{"compound": "pyrite-type magnesium ditelluride", "space_group": "No. 205", "system": "(110) face, outermost layer Te, subsurface Mg (out of Mg2Te2) and Te, from the bulk band edges", "method": "r2SCAN+rVV10", "surface ionization energy [eV]": 5.51}
{"compound": "laurionite-type HPbOI", "system": "(010) face, slab thickness = 10.4 Å", "method": "rMS-RPBEl", "surface ionization energy [eV]": 5.32}
{"compound": "CaV4O9", "space_group": "No. 85", "system": "(001) face, outermost layer Ca, subsurface 4 O and 4 V, from the bulk band edges", "method": "r2SCAN+U", "surface ionization energy [eV]": 4.31}
{"compound": "melilite-type Pr2Be2GeO7", "system": "(100) face, outermost layer O, subsurface Pr, from the bulk band edges", "method": "r²SCAN", "remark": "4f levels left out", "surface ionization energy [eV]": 5.79}
{"compound": "Th2S3-type titanium(III) oxide", "space_group": "No. 62", "system": "(001) face, outermost layer TiO, subsurface O, from the bulk band edges", "method": "r2SCAN+U", "surface ionization energy [eV]": 3.77}
{"compound": "CaCd2As2", "space_group": "P-3m1", "system": "(10-11) surface", "method": "r²SCAN", "surface ionization energy [eV]": 4.12}
{"compound": "RbInS2", "space_group": "No. 15", "system": "(110) face, outermost layer 2 S, subsurface In, from the bulk band edges", "method": "HSE", "surface ionization energy [eV]": 6.07}
{"compound": "barium orthogermanate (Ba2GeO4)", "space_group": "No. 14", "system": "(010) face, outermost layer a half-occupied layer of Ba2O2, subsurface Ba, 2 O, GeO, GeO, 2 O, Ba and Ba2O2, from the bulk band edges", "method": "HSE", "surface ionization energy [eV]": 5.30}
{"compound": "Mg3SeS2", "space_group": "No. 71", "system": "(001) face, outermost layer a half-occupied layer of MgSe, subsurface S, from the bulk band edges", "method": "HSE", "surface ionization energy [eV]": 5.88}
{"compound": "Ba2CrO5", "space_group": "No. 12", "system": "(20-1) face, outermost layer 2 O, subsurface Cr, from the bulk band edges", "method": "r²SCAN", "surface ionization energy [eV]": 4.83}
{"compound": "Y3AsO6", "space_group": "No. 36", "system": "(110) face, outermost layer O, subsurface As, from the bulk band edges", "method": "r²SCAN", "surface ionization energy [eV]": 4.63}
{"compound": "Fe2RuTe3Se3", "space_group": "No. 31", "system": "(310) face, nonmagnetic calculation", "method": "r2SCAN+rVV10", "surface ionization energy [eV]": 4.77}
{"compound": "PNF2", "space_group": "No. 36", "system": "(010) face, outermost layer 2 F, subsurface P, from the bulk band edges", "method": "HSE", "surface ionization energy [eV]": 8.73}
{"compound": "BaLu2O4", "space_group": "No. 62", "system": "(001) face, outermost layer O, subsurface BaO, from the bulk band edges", "method": "r²SCAN", "surface ionization energy [eV]": 4.81}
{"compound": "calcium thiogallate (CaGa2S4)", "space_group": "No. 70", "system": "(001) face, outermost layer a half-occupied layer of Ca, subsurface S, Ga2S2, S and Ca, from the bulk band edges", "method": "r²SCAN", "surface ionization energy [eV]": 5.10}
{"compound": "Dy2Cu(SO4)2(TeO3)2", "space_group": "No. 2", "system": "(010) face, outermost layer O, subsurface O and Te, from the bulk band edges", "method": "r²SCAN", "remark": "4f levels left out", "surface ionization energy [eV]": 6.85}